Computed values

crystal & symmetry & case & method & refractive index at 589 nm on HSE06's bands & birefringence at 589 nm on HSE06's bands \\
\hline
Ba3In4O9 & R32 & wavelength: 589 & DFT-HSE06 & 2.00 & 0.051 \\